Calculated properties

Eu3Mn2CmO8 in Amm2, #38 by r2SCAN+U => volume of the unit cell 363.4 Å³, number of atoms in the cell 28, volume per atom 12.98 Å³
Pt2Se3Te in P3m1, #156 by vdW-DF-cx => cell volume 126.1 Å³, number of formula units Z 1
Nb3Se2 in P-3m1, #164 by rev-vdW-DF2 => conventional cell volume (Z = 1) 101.4 Å³, volume per atom 20.28 Å³
VRbBr3 in P6_3/mmc, #194 by r2SCAN+U+rVV10 => cell volume V (10 atoms) 295.8 Å³